Simulation summary

monoclinic Cd2Zr3O8 in No. 12 (+1% isotropic strain within the (010) plane) was studied in r2SCAN, where its theoretical lowest direct bandgap equals 3.796 eV.
Within r2SCAN, the 189Os Mössbauer spectrum of YOsPO in P4/nmm is found to have an isomer shift δ at the Os site referred to the iridium-189 source of 0.48 mm/s.